Computed values

At the r²SCAN level, trigonal Cd2BeSSe2 [No. 156] shows a volume of the unit cell (Z = 1) of 116.3 Å³ and a volume per atom of 19.38 Å³. According to PBE, cubic Y3La [No. 221] has a volume of the unit cell of 134.9 Å³, a number of formula units Z of 1 and a volume per atom of 33.73 Å³. According to r²SCAN, hexagonal GaBa3N3 [No. 176] has a volume of the unit cell (14 atoms) of 320.9 Å³ and a volume per atom of 22.92 Å³. At the r²SCAN level, Ni3SnGe [Pmma] shows a volume of the unit cell (Z = 2) of 137.4 Å³.